First-principles data

r²SCAN predicts that Hf2V3Ge (hafnium vanadium germanide) in P63/mmc has a mean Bader charge on hafnium atoms of 1.09 e, a mean Bader charge on vanadium atoms of -0.20 e and a mean Bader charge on germanium atoms of -1.58 e.

r²SCAN gives the Ca-Au-Ga compound CaAu6Ga in P4/mmm a mean Bader charge on calcium atoms of 1.49 e, a mean Bader charge on gold atoms of -0.38 e and a mean Bader charge on gallium atoms of 0.79 e.

r2SCAN+rVV10 gives CsTbS2 (cesium terbium sulfide) in R-3m a mean Bader charge on cesium atoms of 0.79 e, a mean Bader charge on terbium atoms of 1.97 e and a mean Bader charge on sulfur atoms of -1.38 e.

r²SCAN predicts that Nb8PdSi2Sb4 in I-42m has a mean Bader charge on niobium atoms of 0.76 e, a mean Bader charge on palladium atoms of -0.50 e, a mean Bader charge on silicon atoms of -1.10 e and a mean Bader charge on antimony atoms of -0.84 e.

r2SCAN+rVV10 gives Rb2KGdCl6 (rubidium potassium gadolinium chloride) in Fm-3m a mean Bader charge on rubidium atoms of 0.92 e, a mean Bader charge on potassium atoms of 0.83 e, a mean Bader charge on gadolinium atoms of 2.09 e and a mean Bader charge on chlorine atoms of -0.79 e.

r²SCAN predicts that the W-Ru-Be compound WRu2Be in Fm-3m has a mean Bader charge on tungsten atoms of 0.85 e, a mean Bader charge on ruthenium atoms of -1.16 e and a mean Bader charge on beryllium atoms of 1.47 e.

r²SCAN gives SrBiF5 (strontium bismuth fluoride) in Pbcm a mean Bader charge on strontium atoms of 1.74 e, a mean Bader charge on bismuth atoms of 2.22 e and a mean Bader charge on fluorine atoms of -0.79 e.

r2SCAN+rVV10 gives Rb4La3PaTe8 in R-3m a mean Bader charge on rubidium atoms of 0.78 e, a mean Bader charge on lanthanum atoms of 1.74 e, a mean Bader charge on protactinium atoms of 1.85 e and a mean Bader charge on tellurium atoms of -1.27 e.

r²SCAN gives Cu6ZnAl2 in C2/c a mean Bader charge on copper atoms of -0.57 e, a mean Bader charge on zinc atoms of 0.20 e and a mean Bader charge on aluminum atoms of 1.60 e.

r²SCAN gives Mg3Pd2In2 in R-3m a mean Bader charge on magnesium atoms of 1.53 e, a mean Bader charge on palladium atoms of -1.97 e and a mean Bader charge on indium atoms of -0.33 e.

r²SCAN predicts that Co3Si (cobalt silicide) in P63/mmc has a mean Bader charge on cobalt atoms of -0.06 e and a mean Bader charge on silicon atoms of 0.19 e.

r²SCAN predicts that Y2PdCuAl4 in Amm2 has a mean Bader charge on yttrium atoms of 1.58 e, a mean Bader charge on palladium atoms of -3.22 e, a mean Bader charge on copper atoms of -2.23 e and a mean Bader charge on aluminum atoms of 0.57 e.

r²SCAN predicts that the La-Rh-Ag compound La8RhAg2 in C2/m has a mean Bader charge on lanthanum atoms of 0.71 e, a mean Bader charge on rhodium atoms of -2.20 e and a mean Bader charge on silver atoms of -1.75 e.

r²SCAN predicts that L12 Pt3Sn has a mean Bader charge on platinum atoms of -0.42 e and a mean Bader charge on tin atoms of 1.25 e.

r²SCAN predicts that Ca6ON2F3 in C2/m has a mean Bader charge on calcium atoms of 1.44 e, a mean Bader charge on oxygen atoms of -1.57 e, a mean Bader charge on nitrogen atoms of -2.01 e and a mean Bader charge on fluorine atoms of -0.92 e.

r²SCAN predicts that CaLaRh2N2 (calcium lanthanum rhodium nitride) in P-4m2 has a mean Bader charge on calcium atoms of 1.46 e, a mean Bader charge on lanthanum atoms of 1.72 e, a mean Bader charge on rhodium atoms of -0.22 e and a mean Bader charge on nitrogen atoms of -1.37 e.

r2SCAN+rVV10 gives SrGa2Br6 in R3 a mean Bader charge on strontium atoms of 1.61 e, a mean Bader charge on gallium atoms of 0.96 e and a mean Bader charge on bromine atoms of -0.59 e.

r²SCAN gives SnIr3Te5 (tin iridium telluride) in P2/m a mean Bader charge on tin atoms of 0.75 e, a mean Bader charge on iridium atoms of -0.54 e and a mean Bader charge on tellurium atoms of 0.18 e.

r²SCAN gives X2-Sc2SiO5 a mean Bader charge on scandium atoms of 2.15 e, a mean Bader charge on silicon atoms of 3.32 e and a mean Bader charge on oxygen atoms of -1.52 e.

r²SCAN predicts that Ag7NbS6 (silver niobium sulfide) in Pc has a mean Bader charge on silver atoms of 0.39 e, a mean Bader charge on niobium atoms of 1.86 e and a mean Bader charge on sulfur atoms of -0.76 e.

r2SCAN+U predicts that Sr2NpO4 in Pbam has a mean Bader charge on strontium atoms of 1.57 e, a mean Bader charge on neptunium atoms of 2.43 e and a mean Bader charge on oxygen atoms of -1.40 e.

r²SCAN gives Na4SrSi3O9 in R32 a mean Bader charge on sodium atoms of 0.89 e, a mean Bader charge on strontium atoms of 1.64 e, a mean Bader charge on silicon atoms of 3.31 e and a mean Bader charge on oxygen atoms of -1.68 e.

r²SCAN predicts that Ca2Au4ZnSi3 (calcium gold zinc silicide) in P-4m2 has a mean Bader charge on calcium atoms of 1.45 e, a mean Bader charge on gold atoms of -1.15 e, a mean Bader charge on zinc atoms of 0.40 e and a mean Bader charge on silicon atoms of 0.43 e.

r²SCAN predicts that BaCu2Ge (barium copper germanide) in Pmmn has a mean Bader charge on barium atoms of 1.18 e, a mean Bader charge on copper atoms of -0.23 e and a mean Bader charge on germanium atoms of -0.72 e.

r²SCAN gives Ti4CuGaN2 in P-6m2 a mean Bader charge on titanium atoms of 1.46 e, a mean Bader charge on copper atoms of -1.07 e, a mean Bader charge on gallium atoms of -1.00 e and a mean Bader charge on nitrogen atoms of -1.89 e.

r²SCAN predicts that the Mo-Cr-Ni-Rh compound MoCrNiRh in Pmmm has a mean Bader charge on molybdenum atoms of 0.51 e, a mean Bader charge on chromium atoms of 0.70 e, a mean Bader charge on nickel atoms of -0.38 e and a mean Bader charge on rhodium atoms of -0.84 e.

r²SCAN gives the Ti-Cu-Au compound TiCuAu in I4mm a mean Bader charge on titanium atoms of 1.46 e, a mean Bader charge on copper atoms of -0.31 e and a mean Bader charge on gold atoms of -1.14 e.

r²SCAN gives the La-Ni-Al compound LaNiAl5 in P4/mmm a mean Bader charge on lanthanum atoms of 0.85 e, a mean Bader charge on nickel atoms of -3.03 e and a mean Bader charge on aluminum atoms of 0.44 e.

r²SCAN predicts that the Hf-Ti-Mn-Fe compound HfTiMnFe in P4mm has a mean Bader charge on hafnium atoms of 1.04 e, a mean Bader charge on titanium atoms of 1.11 e, a mean Bader charge on manganese atoms of -0.88 e and a mean Bader charge on iron atoms of -1.27 e.

r2SCAN+rVV10 gives TlGeI3 in Pnma a mean Bader charge on thallium atoms of 0.63 e, a mean Bader charge on germanium atoms of 0.75 e and a mean Bader charge on iodine atoms of -0.46 e.

r²SCAN predicts that SrZnF4 (strontium zinc fluoride) in I41/a has a mean Bader charge on strontium atoms of 1.73 e, a mean Bader charge on zinc atoms of 1.49 e and a mean Bader charge on fluorine atoms of -0.81 e.

r²SCAN gives the Zn-In-Ga compound ZnIn4Ga3 in C2/m a mean Bader charge on zinc atoms of 0.05 e, a mean Bader charge on indium atoms of 0.13 e and a mean Bader charge on gallium atoms of -0.19 e.